Calculated properties

[r2SCAN] ScMo2O6 in P21/c: unit cell volume (18 atoms) = 203.9 Å³, volume per atom = 11.33 Å³
[PBEsol] CrB-type NiB: unit cell volume = 62.72 Å³, number of atoms in the cell = 8
[r2SCAN+D3(BJ)] Mo2O2BrCl7 in P1, no. 1: unit cell volume = 285.1 Å³, number of formula units Z = 1
[r2SCAN] Ba4Ir6O19 in I23, no. 197: unit cell volume = 839.8 Å³, number of formula units Z = 2
[PBE+U] LiMn3O2F6 in P2_1/c, no. 14: unit cell volume = 273.6 Å³, number of formula units Z = 2
[HSE06] Ag2CdSiS4 in Pc, no. 7: unit cell volume = 361.4 Å³, number of formula units Z = 2
[r2SCAN] Sr4Pd4Au4As4Bi3Sb in I4mm, no. 107: unit cell volume (40 atoms) = 951.4 Å³
[mBEEF] SrCa2NP in P4/mmm, no. 123: unit cell volume = 114.2 Å³, number of formula units Z = 1
[r2SCAN] CsKWO2F4 in Cm, no. 8: unit cell volume = 324.2 Å³, number of atoms in the cell = 18
[r2SCAN] anti-Ruddlesden–Popper Ca4As2O: unit cell volume (14 atoms) = 316.4 Å³
[r2SCAN+rVV10] HfVTe4 in P2/m, no. 10: unit cell volume (Z = 1) = 168.9 Å³
[r2SCAN] IrInS4 in P2/m, no. 10: unit cell volume (Z = 1) = 116.9 Å³
[PET-OMat-S (machine-learned potential)] NiAuSn2 in P-3m1, no. 164: unit cell volume (4 atoms) = 80.62 Å³, volume per atom = 20.16 Å³
[r2SCAN+rVV10] Na2InSbCl6 in R3, no. 146: unit cell volume (hexagonal axes) = 833.7 Å³, number of atoms in the cell = 30, volume per atom = 27.79 Å³
[r2SCAN] Lu2C2N4O in C2/c: unit cell volume (36 atoms) = 405.7 Å³
[PBE] ordered BeTe0.25Se1.75 in F-43m, no. 216: unit cell volume (48 atoms) = 1177 Å³